Reported measurements

Task: give the experimental result for Al55.0Li35.8Cu9.2 (icosahedral quasicrystal (Bergman-type)).
Answer: Sommerfeld coefficient 0.382 ×10⁻⁴ k_B/K per atom

Task: give the experimental result for Hf11Nb22Ta23Ti11V22Zr11 (Im-3m).
Answer: Sommerfeld coefficient 9.5 ×10⁻⁴ k_B/K per atom

Q: What Sommerfeld coefficient has been measured for Fe80P14B6 (amorphous, metallic glass)?
A: 7.6 ×10⁻⁴ k_B/K per atom.

Q: What Sommerfeld coefficient has been measured for Co90Zr10 (amorphous)?
A: 7.3 ×10⁻⁴ k_B/K per atom.

Task: give the experimental result for Al67Pd23Re10 (icosahedral quasicrystal).
Answer: Sommerfeld coefficient 0.3 ×10⁻⁴ k_B/K per atom